Computed values

Formula, Symmetry, Functional, Result
Ni5GaP2, Immm, DFT (r2SCAN), unit cell volume (Z = 2) 188.3 Å³
hexagonal La₂O₃, -, PBEsol+D3, unit cell volume (Z = 1) 79.11 Å³; volume per atom 15.82 Å³
K2SO3, P-3m1, DFT (LDA), unit cell volume (Z = 2) 195.9 Å³; volume per atom 16.33 Å³
LiBSe₂, I-42d, MACE-MPA-0 (machine-learned potential), unit cell volume (Z = 4) 289.9 Å³
tetradymite-type Bi₂Te₂Se, -, optB86b-vdW, "unit cell volume (hexagonal axes, 15 atoms) 489.8 Å³"
In₃Rh₂Sc₃, P-62m, DFT (r2SCAN), unit cell volume (8 atoms) 158.1 Å³
zircon (ZrSiO₄), -, CHGNet 0.3.0 (machine-learned potential), unit cell volume 271.7 Å³; number of atoms in the cell 24; volume per atom 11.32 Å³
InAs, -, PET-OMat-S (machine-learned potential), unit cell volume 237.5 Å³; number of atoms in the cell 8